Simulation summary

Calculations on Ca3Al3SbSi2O14 (space group P321) with DFT-HSE06 yield a computed energy gap of 6.0 eV.
Calculations on Sr2CaPd7Pt2 (space group R-3m) with DFT-r2SCAN yield a computed energy gap of 0.0 eV.